{"compound": "BaSm2NiO5", "space_group": "Immm", "method": "r2SCAN+U shifted to the HSE06 gap", "na(589 nm)": 2.08, "RI at 589 nm (along b)": 2.06, "refractive index n in the crystallographic c direction at λ = 589 nm": 2.11}
{"compound": "Hf2GeTiO8", "space_group": "Cmm2", "method": "hybrid DFT (HSE06)", "theoretical band-gap energy [eV]": 3.8}
{"compound": "Rb2Ba2UO6", "space_group": "C2/m", "method": "hybrid DFT (HSE06)", "theoretical band-gap energy [eV]": 4.1}
{"compound": "ZnBeS2", "space_group": "R3m", "method": "DFT (r2SCAN)", "VB1–VB2 splitting [eV]": 0.00}
{"compound": "LaZnPO", "space_group": "P4/nmm", "method": "r2SCAN+rVV10", "density ρ [g cm⁻³]": 5.84, "E_compound − E_competing phases [meV per atom]": -114, "cohesive energy per atom [eV per atom]": 5.18}
{"compound": "Y2HfO5", "space_group": "Cmcm", "system": "evaluated at temperature T = 600 K", "method": "DFT (r2SCAN)", "cubic anharmonicity of the forces at classical thermal amplitudes as a percentage of the harmonic term": 20, "four-phonon percentage of the total scattering rate of heat-carrying phonons": 10, "percentage contribution of tunneling to thermal conductivity": 11}
{"compound": "Tl2LaMnBr8", "space_group": "P-1", "method": "r2SCAN+U+rVV10", "abs(m_spin) on Mn (SOC) [μB]": 4.02, "net spin moment with SOC [μB per formula unit]": 4.01}
{"compound": "blödite (Na2Mg(SO4)2·4H2O)", "method": "DFT (r2SCAN)", "stiffness coefficient c46 [GPa]": -3.3}
{"compound": "brannerite-type MgV2O6", "method": "DFT (r2SCAN)", "wavenumber of the most intense Raman band [cm⁻¹]": 962, "area percentage of the strongest Raman peak": 26, "Raman scattering efficiency S of the strongest mode [×10⁻⁹ per cm per sr]": 960, "summed Raman efficiency ΣS_i (all peaks) [×10⁻⁹ per cm per sr]": 3700, "average ion-clamped dielectric constant": 4.67}
{"compound": "Cd4Zn2SSe5", "space_group": "P3m1", "method": "DFT (r2SCAN)", "formation energy per atom [eV per atom]": -0.8}
{"compound": "Ba4UPu3O12", "space_group": "P-1", "method": "r2SCAN+U", "VBM offset between the two spin channels [eV]": 2.39, "fully spin-polarised energy range at the bottom of the conduction band [eV]": 1.10}
{"compound": "BaNbS3", "space_group": "P63/mmc", "method": "DFT (r2SCAN)", "magnetic moment per atom [Bohr magnetons per atom]": 0.0}